When Sr<sub>2</sub>TaMoO<sub>6</sub> (C2/m) is calculated with r2SCAN meta-GGA, the volume is 13.0 Å³/atom.
We ran a learned potential, on slabs that it relaxed and DFT didn't on HfGeTe (P4/nmm) (face: (0 0 1)) and found that its mean surface energy of the equilibrium shape, from slabs that a learned potential relaxed and DFT didn't is 0.72 J/m², its share of the equilibrium shape on its main form of face, from slabs that a learned potential relaxed and DFT didn't is 59 %, its flatness of the equilibrium shape, from slabs that a learned potential relaxed and DFT didn't is 3.16, its elongation of the equilibrium shape, from slabs that a learned potential relaxed and DFT didn't is 1, its sphericity of the equilibrium shape, from slabs that a learned potential relaxed and DFT didn't is 0.74 and its share of the equilibrium shape on {001}, from slabs that a learned potential relaxed and DFT didn't is 59 %.